* rhombohedral Ca2Mg2Zn15 (R-3m): r²SCAN formation energy -0.20 eV atom⁻¹
* monoclinic KLi2(OH)3 (P2_1/m): r2SCAN+rVV10 formation energy -1.63 eV atom⁻¹
* MgZrIn2 (I4/mmm): r²SCAN formation energy -0.28 eV atom⁻¹
* B2Al2N3As (Cmm2): r²SCAN formation energy -0.41 eV atom⁻¹
* Zr2P2Te (Immm): PBEsol formation energy -0.91 eV atom⁻¹
* monoclinic Na3La2SmS6 (C2/m): r2SCAN+rVV10 formation energy -2.12 eV atom⁻¹
* orthorhombic SrInRuO5 (Fmmm): r²SCAN formation energy -1.71 eV atom⁻¹
* monoclinic HfTi2MoC2N2 (C2), C2 site ordering: r²SCAN formation energy -1.23 eV atom⁻¹
* monoclinic BaGaNbO5 (C2/c): vdW-DF-cx (remark: doubtful: it includes the strain energy of another functional's geometry) formation energy -2.74 eV atom⁻¹
* K3ScCl6 (R-3): PBEsol formation energy -2.12 eV atom⁻¹
* tetragonal Co2FePtNi2 (P4mm): LDA (remark: doubtful: it includes the strain energy of another functional's geometry) formation energy 0.03 eV atom⁻¹
* hexagonal Nb3CoAl3Si2 (P-62m): r²SCAN formation energy -0.51 eV atom⁻¹